DFT results

Task: estimate the r2SCAN+SOC result for Cu2HgS2Se2Sn (space group Fmm2) (remark: The undoped crystal's own electrons and holes change the coefficient by 10 μV/K or more up to 10¹⁹ per cm³ at 300 K, up to 10²⁰ at 600 K and up to 10²⁰ at 900 K, and the second set's often at heavier doping and lower temperature too. Those values, of which some even have their sign reversed, hang on the gap, and on giving electrons and holes the same relaxation time. r2SCAN usually makes a gap too narrow. HSE06 gives these bands a gap of 0.54 eV).
Answer: Seebeck coefficient along c at zero doping and T = 300 K -106 μV/K, Seebeck coefficient along c at zero doping and T = 600 K -74 μV/K and Seebeck coefficient along c at zero doping and T = 900 K -76 μV/K

Q: What does r2SCAN+SOC give for Ba3In2O6 (space group I4/mmm)?
A: The Seebeck coefficient S of the undoped material at 900 K is -384 μV/K.

Task: estimate the HSE06+SOC result for As2S2Se (space group P21/c).
Answer: intrinsic Seebeck coefficient along the direction of highest electrical conductivity at 900 K -667 μV/K

Task: estimate the r2SCAN+SOC result for Ag2GeTe3 (space group Cc) (remark: The undoped crystal's own electrons and holes change the coefficient by 10 μV/K or more up to 10¹⁹ per cm³ at 300 K, up to 10¹⁹ at 600 K and up to 10²⁰ at 900 K, and the second set's often at heavier doping and lower temperature too. Those values, of which some even have their sign reversed, hang on the gap, and on giving electrons and holes the same relaxation time. r2SCAN usually makes a gap too narrow. HSE06 gives these bands a gap of 0.27 eV).
Answer: undoped Seebeck coefficient along the third-best conducting direction at 300 K -109 μV/K, undoped Seebeck coefficient along the third-best conducting direction at 600 K -42 μV/K and undoped Seebeck coefficient along the third-best conducting direction at 900 K -10 μV/K